Computed values

When Bi16Te3 [R-3m] is calculated with r2SCAN+rVV10, the electrons per atom (filled shells, Te 5p) is 4.3 and the band centre from the Fermi level (filled shells, Te 5p) is -3.15 eV.
We ran DFT (r2SCAN) on antiperovskite InDy3N and found that its electrons per atom (filled shells, N 2p) is 4.1 and its band centre from the Fermi level (filled shells, N 2p) is -3.96 eV.
We ran DFT (r2SCAN) on HfPdGa2 [P4/mmm] and found that its electrons per atom (filled shells, Ga 4p) is 2.1 and its band centre from the Fermi level (filled shells, Ga 4p) is -3.59 eV.
When Ra3PbS4O16 [Pm, monoclinic] is calculated with DFT (r2SCAN), the electrons per atom (filled shells, O 2p) is 5.0 and the band centre from the valence band top (filled shells, O 2p) is -2.50 eV.
We ran DFT (r2SCAN) on CdCs4Ge2O7 [P-1, triclinic] and found that its electrons per atom (filled shells, Ge 4p) is 1.0, its band centre from the valence band top (filled shells, Ge 4p) is -3.63 eV, its electrons per atom (filled shells, O 2p) is 5.2 and its band centre from the valence band top (filled shells, O 2p) is -1.81 eV.
We ran r2SCAN+U on WLaSr2O6 [P-1, triclinic] and found that its electrons per atom (filled shells, La 5d) is 1.3, its band centre from the valence band top (filled shells, La 5d) is -4.63 eV, its electrons per atom (filled shells, La 4f) is 0.3, its band centre from the valence band top (filled shells, La 4f) is -3.58 eV, its electrons per atom (filled shells, W 5d) is 3.2 and its band centre from the valence band top (filled shells, W 5d) is -5.30 eV.
We ran DFT (r2SCAN) on PtZnNa2O4 [P2/m, monoclinic] and found that its electrons per atom (filled shells, Zn 3d) is 9.9, its band centre from the valence band top (filled shells, Zn 3d) is -4.99 eV, its electrons per atom (filled shells, Pt 5d) is 7.7, its band centre from the valence band top (filled shells, Pt 5d) is -4.26 eV, its electrons per atom (filled shells, O 2p) is 5.1 and its band centre from the valence band top (filled shells, O 2p) is -3.75 eV.
When RbSc(CO3)2 [C2/c] is calculated with DFT (r2SCAN), the electrons per atom (filled shells, O 2p) is 4.8 and the band centre from the valence band top (filled shells, O 2p) is -3.10 eV.